Au1 In1 Sn1 Te4 in I-4 | DFT-r2SCAN | volume of the conventional unit cell: 484.3 Å³ | number of formula units Z: 2 | volume per atom: 34.59 Å³
Sr2La2MgRu3O12 in P1 | DFT-r2SCAN | volume of the conventional unit cell: 245.2 Å³ | number of formula units Z: 1
La1 Ni2 Si2 in I4/mmm | DFT-PBEsol | volume of the conventional unit cell: 158.8 Å³ | number of atoms in the cell: 10
Au1 Br1 Hg1 S1 in Pmma | HSE06+D3 | volume of the conventional unit cell: 439.0 Å³ | number of atoms in the cell: 16
Ba2 Ge5 Ni4 in Cmcm | DFT-PBE | volume of the conventional unit cell (44 atoms): 832.5 Å³ | volume per atom: 18.92 Å³
Mo2 Re2 S5 Se3 in Cm | PBE+D3(BJ) | volume of the conventional unit cell: 429.5 Å³ | number of formula units Z: 2
In3SbAs2 in I-4m2 | MS0 | volume of the conventional unit cell (Z = 2): 367.5 Å³ | volume per atom: 30.62 Å³
Al1 N3 Sc1 Y1 in I4mm | DFT-PBE | volume of the conventional unit cell (12 atoms): 144.1 Å³
Co4 Mg3 Y3 in Cmmm | DFT-r2SCAN | volume of the conventional unit cell (20 atoms): 402.6 Å³
Au1 Ge1 P1 Se1 in R3m | DFT-PBEsol | volume of the conventional unit cell (hexagonal axes, 12 atoms): 270.8 Å³
Cu1 Ga1 Hf1 in P6_3mc | DFT-r2SCAN | volume of the conventional unit cell: 96.60 Å³ | number of formula units Z: 2
In5 P2 Sb3 in I-4m2 | r2SCAN+D3(BJ)-ATM | volume of the conventional unit cell: 616.1 Å³ | number of formula units Z: 2 | volume per atom: 30.81 Å³
C13H8Br3NO in P-1 | r2SCAN+rVV10 | volume of the conventional unit cell (52 atoms): 630.2 Å³
Ag1 Mg1 Sc1 Sn1 in Pmmm | DFT-r2SCAN | volume of the conventional unit cell: 82.52 Å³ | number of atoms in the cell: 4
diamond-cubic germanium in Fd-3m | DFT-r2SCAN | volume of the conventional unit cell (8 atoms): 182.7 Å³ | volume per atom: 22.84 Å³
Ge4 S1 Se2 Sn1 Te2 in C2/m | SevenNet-0 (machine-learned potential) | volume of the conventional unit cell: 515.0 Å³ | number of formula units Z: 2 | volume per atom: 25.75 Å³